Computed values

compound & space group & system & method & remark & result \\
\hline
SnPtS & P2$_{1}$3 & - & DFT (r2SCAN) & - & ΔE$_{f}$ -0.66 eV atom⁻¹ \\
RuAg$_{3}$F$_{7}$ & Cm & - & DFT (r2SCAN) & - & 44 component of the elastic stiffness tensor in Voigt notation 19.8 GPa; 55 component of the elastic stiffness tensor in Voigt notation 19.6 GPa; 66 component of the elastic stiffness tensor in Voigt notation 18.6 GPa; 15 component of the elastic stiffness tensor in Voigt notation 23.1 GPa; 25 component of the elastic stiffness tensor in Voigt notation 14.8 GPa; 35 component of the elastic stiffness tensor in Voigt notation 17.6 GPa \\
BrF & P212121 & - & r2SCAN+rVV10 & - & mean Bader effective charge Q$_{B}$ of Br 0.56 e; mean Bader effective charge Q$_{B}$ of F -0.56 e \\
AuGeBi & P3m1 & - & WC & - & ΔE$_{f}$ 0.10 eV atom⁻¹ \\
TaAl$_{2}$KO$_{6}$ & C2/m & - & a learned potential, on a structure that the potential relaxed and DFT didn't & - & volume of the MLFF-optimized structure without DFT optimization 10.78 A^3/atom; formation energy from a machine-learning potential on its own relaxed structure without DFT relaxation -3.171 eV atom⁻¹; ML-potential decomposition energy (negative if stable, structure relaxed by the potential and not by DFT) 47 meV atom⁻¹ \\
AgNbO3/CaHfO3 on SrTiO3(001) & - & - & a dielectric-dependent hybrid + SOC & - & VBO (AgNbO$_{3}$ relative to CaHfO$_{3}$) 1.24 eV; calculated band gap E$_{g}$ of AgNbO$_{3}$ 2.18 eV; calculated band gap E$_{g}$ of CaHfO$_{3}$ 6.71 eV \\
C4H8AgNO2S & P212121 & - & hybrid DFT (HSE06) & - & calculated minimum vertical gap between the valence and conduction bands 4.94 eV; calculated E$_{g}$^SOC 4.86 eV \\
LiZn2AlO4 & Pmn21 & (120) surface & DFT (r2SCAN) & - & surface energy per unit area 1.15 J/m² \\
Ga$_{4}$IrRu$_{2}$Sr & R-3m & - & DFT (r2SCAN) & - & N_4d(E$_{F}$) of Sr in states/(eV·Sr atom) 0.24; N_4d(E$_{F}$) of Ru in states/(eV·Ru atom) 0.99; N_5d(E$_{F}$) of Ir in states/(eV·Ir atom) 0.59; N_4s(E$_{F}$) of Ga in states/(eV·Ga atom) 0.019; N_4p(E$_{F}$) of Ga in states/(eV·Ga atom) 0.20 \\
Sn$_{4}$Rh & P4/nbm & - & PET-OMat-S (machine-learned potential) & - & volume 24.1 A^3/atom \\
C15 Mo$_{2}$Hf & - & - & r2SCAN0 & - & total magnetic moment per atom 0.05 μB per atom \\
SmH$_{3}$ & P-3c1 & holes in the valence band & r2SCAN + SOC & The undoped crystal's own electrons and holes change the coefficient by 10 μV/K or more up to 10¹⁸ per cm³ at 300 K, up to 10¹⁹ at 600 K and up to 10¹⁹ at 900 K, and the second set's often at heavier doping and lower temperature too. Those values hang on the gap, and on giving electrons and holes the same relaxation time. r2SCAN usually makes a gap too narrow. In the DFT code and without spin-orbit coupling, HSE06 gives these bands a gap of 0.43 eV & thermopower S with 1e+18 carriers/cm³ at 900 K 34 uV/K; thermopower S with 1e+19 carriers/cm³ at 900 K 104 uV/K; thermopower S with 1e+20 carriers/cm³ at 900 K 126 uV/K \\
Sr2SmNbO6 & P21/c & - & hybrid DFT (HSE06) & - & high-frequency relative permittivity 4.05; index of refraction (n) 2.01; birefringence Δn 0.012; sub-bandgap reflectance 0.113; electronic polarisability 17.5 Å³ per formula unit \\
Ti$_{2}$Pb$_{4}$Sb$_{2}$O$_{13}$ (010) & Imm2 & - & r2SCAN+rVV10 & - & surface energy per unit area 1.07 J/m² \\
Al$_{2}$Ir$_{2}$NiMnV$_{2}$ & P-4m2 & - & r2SCAN + SOC & - & orbital magnetic moment of vanadium with spins along c -0.001 μ_B; m$_{orb}$(V) for M ∥ a 0.003 μ_B \\
Al$_{2}$Pd$_{5}$ZrY$_{2}$ & P4/mbm & - & DFT (r2SCAN) & - & Im ε$_{inter}$ at ħω = 0.5 eV 94; Im ε$_{inter}$ at ħω = 0.75 eV 35; Im ε$_{inter}$ at ħω = 1 eV 27; Im ε$_{inter}$ at ħω = 1.25 eV 20; Im ε$_{inter}$ at ħω = 1.5 eV 13; Im ε$_{inter}$ at ħω = 2 eV 10 \\